Computed values

At the DFT-HSE06 level, interstitial Sb in CsSbH₂Cl₈ in P1̄, no. 2 (remark: further charges may be stable) shows a (3+/2+) thermodynamic transition level above the valence band edge of 0.69 eV, a (3+/2+) thermodynamic transition level below the conduction band edge of 2.70 eV, a (2+/+) thermodynamic transition level above the valence band edge of 1.27 eV, a (2+/+) thermodynamic transition level below the conduction band edge of 2.12 eV, a (+/0) thermodynamic transition level above the valence band edge of 2.13 eV and a (+/0) thermodynamic transition level below the conduction band edge of 1.27 eV.
According to DFT-r2SCAN, LiCuF₄ in P2₁/c, no. 14 has a formation energy of -2.1 eV/atom.
According to DFT-HSE06, Pb₆ZnSTe₆ in R3m, no. 160 (remark: doubtful: the cells may differ in a second way, such as a distortion that only some of them made, so their differences needn't come from the stated change) has a mean nearest-neighbour (NN) spacing of 3.049 Å, a cell length a of 4.459 Å and a ⟨d⟩ from the Zn site to its 6 NNs of 3.012 Å.
At the band alignment in G0W0 (on r²SCAN's bands) level, a (0001)-oriented surface of TlAsO₃ in R3̄, no. 148 shows a surface G0W0 ionization potential of 6.45 eV and an electron affinity χ of the lowest-energy surface from G_0W_0 of 2.02 eV.
According to r²SCAN+U, TlHg₂MoF₆ in Immm, no. 71 has an average volume per atom of 21 Å³ per atom.
At the DFT-r2SCAN level, the gallium 2p core state in Zn₄InGaO₇ in P6₃/mmc, no. 194 (reference: gallium, in space group 64) shows a binding energy below the valence band edge of 1116.25 eV, a BE shift of -0.15 eV, an initial-state contribution to the binding energy shift of -2.22 eV and a screening contribution to ΔE_B of 2.07 eV.
At the DFT-r2SCAN level, CuAu-ordered GaAlN2 in P-4m2 shows an axial thermal expansivity (1/a)(da/dT) at 300 K of 3.4 ppm/K, a coefficient of linear thermal expansion (CLTE) parallel to b at 300 K of 3.4 ppm/K and a coefficient of thermal expansion (CTE) in the c direction at 300 K of 3.5 ppm/K.
According to DFT-r2SCAN, Mg₃Pt₂Al in Fd3̄m, no. 227 has a mean phonon frequency ⟨ω⟩ for Mg atoms of 233 cm⁻¹, a mean phonon frequency ⟨ω⟩ for Pt atoms of 95 cm⁻¹ and a mean phonon frequency ⟨ω⟩ for Al atoms of 273 cm⁻¹.
According to r²SCAN + spin-orbit coupling, conduction-band electrons in C₁₂H₁₂CdN₁₂ in P1̄, no. 2 has a thermoelectric power at 300 K and a carrier density of 1e+18 cm⁻³ of -672 μV/K, a thermoelectric power at 300 K and a carrier density of 1e+19 cm⁻³ of -473 μV/K, a thermoelectric power at 300 K and a carrier density of 1e+20 cm⁻³ of -276 μV/K and a thermoelectric power at 300 K and a carrier density of 1e+21 cm⁻³ of -85 μV/K.
At the DFT-r2SCAN level, Mg₄Ti₃VN₈ in R3̄m, no. 166 shows a volumetric mass density of 4.35 g/cm³, an energy above the convex hull of competing phases of 23 meV per atom, a cohesive energy of 5.45 eV/atom and a DOS at the Fermi level of 0.11 per eV per atom.
At the DFT-HSE06 level, Sr2Au in Pnnm (+1.2% biaxial strain in the (010) plane) shows a mean density of states in a window of roughly ±0.2 eV centred on E_F of 0.553 states/eV per atom, an E_strain of 0.928 meV per atom and an average in-plane stress (σ_xx + σ_yy)/2 (tensile > 0) of 0.329 GPa.
At the DFT-r2SCAN level, strontium metatantalate in Pnma, no. 62 (temperature: 300) shows a r2SCAN-BTE phonon thermal conductivity at 300 K, maximised over all directions of 8.26 W/(m K), an average LTC at 300 K excluding isotope scattering, from r2SCAN Boltzmann transport calculations of 5.33 W/(m K), a Γ_4ph/Γ_total of heat-carrying phonons at 300 K (r2SCAN, BTE) of 5.4 %, a Λ at κ_cum/κ_L = 0.5 (r2SCAN phonon BTE, 300 K) of 18.8 nm, a lattice thermal conductivity along the a axis at 300 K from the Boltzmann transport equation with r2SCAN of 3.76 W/(m K) and a κ_lat,b (300 K, BTE, r2SCAN) of 8.26 W/(m K).
At the DFT-PBEsol level, Fe₂Al₃Ga in C2, no. 5 shows a lowest zone-centre optic mode frequency (negative when imaginary) of 112.6 cm⁻¹.
According to DFT-PBEsol, the (001) surface of Mn2Zn5 in C2/c (10.2 Å film) (remark: not the ground state) has a surface energy of 1.7 J m⁻².
According to DFT-r2SCAN, LaNdN₂ in R3̄m, no. 166 has a m_h (∥ ab) of 0.34 m₀ and an effective hole mass along the crystallographic c axis of 0.43 m₀.
At the HSEsol level, the (100) surface of BaAuIn2Ge in I4mm (4.7 Å film) shows a mean density of states in a window of roughly ±0.2 eV centred on E_F of 0.425 states/eV per atom.
According to r²SCAN + spin-orbit coupling, conduction-band electrons in YbCuSb in P6₃/mmc, no. 194 (remark: The undoped crystal's own electrons and holes change the coefficient by 10 μV/K or more up to 10²¹ per cm³ at 300 K, up to 10²¹ at 600 K and up to 10²¹ at 900 K, and the second set's often at heavier doping and lower temperature too. Those values hang on the overlap, and on giving electrons and holes the same relaxation time. r2SCAN can close a real gap) has a thermoelectric power at 600 K and a carrier density of 1e+18 cm⁻³ of -71 μV/K, a thermoelectric power at 600 K and a carrier density of 1e+19 cm⁻³ of -71 μV/K, a thermoelectric power at 600 K and a carrier density of 1e+20 cm⁻³ of -70 μV/K and a thermoelectric power at 600 K and a carrier density of 1e+21 cm⁻³ of -65 μV/K.
According to r²SCAN+rVV10, RbSmS₂ in R3̄m, no. 166 (at 600 K) has a phonon frequency at 50% of cumulative κ_lat (grain size 100 nm) of 59 cm⁻¹ and a phonon frequency at 90% of cumulative κ_lat (grain size 100 nm) of 115 cm⁻¹.
At the r²SCAN+rVV10 level, Ga2AlAsTe3 in Cm (at 300 K) shows a κ_L along a of 4.7 W/(m K), a κ_lat (b axis) of 8.6 W/(m K) and a κ_lat (c axis) of 4.4 W/(m K).
At the r²SCAN with HSE06's shift level, amorphous HfO<sub>2</sub>-Al<sub>2</sub>O<sub>3</sub>-La<sub>2</sub>O<sub>3</sub>-TiO<sub>2</sub> (25 mol% TiO<sub>2</sub>, 16.4 mol% Al<sub>2</sub>O<sub>3</sub> and 15.1 mol% La<sub>2</sub>O<sub>3</sub>, balance HfO<sub>2</sub>) (remark: a learned potential made the glass) shows a computed E_Tauc of 4.58 eV and a n(633 nm) of 2.023.
According to DFT-HSE06, Sr₂CdO₃ in Immm, no. 71 has a formation energy of -2.2 eV/atom.
At the r²SCAN+rVV10 level, Ca₂InAlSe₅ in Cmc2₁, no. 36 (at 300 K) shows a median MFP of heat-carrying phonons of 3.9 nm, a median v_g of heat-carrying phonons of 1.5 km s⁻¹ and a median relaxation time τ of the heat carriers of 2.7 ps.
According to DD-r²SCANH+SOC, Sr₂ScNbO₆ in Fm3̄m, no. 225 has a computed energy gap of 5.1 eV.
At the DFT-r2SCAN level, W₃CrB₂ in Fmm2, no. 42 shows a DOS(E_F) (with SOC) of 0.58 per eV per atom and a cohesive energy including spin-orbit coupling of 6.67 eV/atom.
At the r²SCAN + spin-orbit coupling level, holes in DySe2 in P4/nmm (remark: The undoped crystal's own electrons and holes change the coefficient by 10 μV/K or more up to 10²⁰ per cm³ at 300 K, up to 10²¹ at 600 K and up to 10²¹ at 900 K, and the second set's often at heavier doping and lower temperature too. Those values hang on the overlap, and on giving electrons and holes the same relaxation time. r2SCAN can close a real gap) shows a maximum S²σ/τ at 300 K of 0.10 ×10¹⁰ W/(m K² s), a maximum S²σ/τ at 600 K of 0.043 ×10¹⁰ W/(m K² s) and a maximum S²σ/τ at 900 K of 0.11 ×10¹⁰ W/(m K² s).
According to DFT-r2SCAN, the 99Ru Mössbauer effect in VFeRuZn in F4̄3m, no. 216 has a δ_IS (Ru, rel. to Ru metal) of -0.11 mm/s, a Ru quadrupole coupling constant of -0.12 mm/s, a V_zz(Ru) of -1.57 ×10²¹ V/m² and a Ru quadrupolar asymmetry parameter η_Q of 0.00.
At the DFT-HSE06 level, Ba₃CaO₄ in Amm2, no. 38 shows a computed minimum direct energy gap of 3.75 eV.
According to r²SCAN+rVV10, Ag4GaTe5 in I4/m has an absorption cross section per unit volume of a small sphere in water from 400 to 700 nm of 23 μm²/μm³ and an absorption cross section per unit volume of a small sphere in water from 700 to 1350 nm of 8.3 μm²/μm³.
At the r²SCAN+rVV10 level, thallium gallium ditelluride in P2₁/c, no. 14 (no spin) shows a formation energy of -0.4 eV/atom.
At the DFT-r2SCAN level, CaYAg10 in Pmmm shows a density of states at the Fermi energy of 0.49 per eV per atom.
According to r²SCAN+rVV10 shifted to the HSE06 gap, Tl₂Ag₂HfSe₄ in C2/m, no. 12 has a computed absorption onset energy minus bandgap of 0.23 eV, a direct-transition absorption onset at α = 10 × 10⁴ cm⁻¹ of 2.20 eV, a direct contribution to the absorption coefficient at 589 nm of 5.7 per μm and an ideal solar cell efficiency for a 0.5 μm thick absorber with direct absorption only of 24.3 %.
According to r²SCAN + spin-orbit coupling, Na₃PaSn₂Te₆ in C2/m, no. 12 has a VB spin splitting of 0.00 meV, a k-linear spin-splitting coefficient of the valence band of 0.00 eV Å, a CB spin splitting of 0.00 meV and a conduction-band spin-splitting constant α of 0.00 eV Å.